First-principles data

* Z-phase CrNbN: TPSS N(E) within ~0.4 eV of EF 0.383 states/eV per atom
* SrGeB2O6 [R-3, rhombohedral]: r²SCAN atomic volume 10.8 A^3/atom
* CuFeLaSi2 [I-4m2, tetragonal]: r²SCAN ΔEf -0.54 eV/atom
* Si2Ge3C [Imm2, orthorhombic], under biaxial strain of +0.5% in the (001) plane: PBEsol lowest optical phonon frequency at Γ (imaginary shown as negative) 90.04 cm⁻¹
* SnHf2S2Se4 [P3m1, trigonal], under biaxial strain of +3% in the (0001) plane: rVV10 energy difference ΔE with respect to the unstrained lattice 17.56 meV atom⁻¹, average of the two in-plane principal stresses (tension taken as positive) 3.558 GPa
* CaMg14MnO16 [Pmmm]: r2SCAN+U ⟨V_Bader⟩(Ca) 9.6 Å³, ⟨V_Bader⟩(Mg) 4.6 Å³, ⟨V_Bader⟩(Mn) 8.9 Å³, ⟨V_Bader⟩(O) 14.3 Å³
* MnPd9Ga2 [P4/mmm]: r²SCAN magnetic moment 0.00 μB per atom
* In2Au4SbBi [Cccm]: PBEsol calculated density 12.17 g/cc, mean nearest-neighbour distance 2.808 angstrom, cell length a 8.179 angstrom, b-axis length 11.36 angstrom, lattice constant c 7.925 angstrom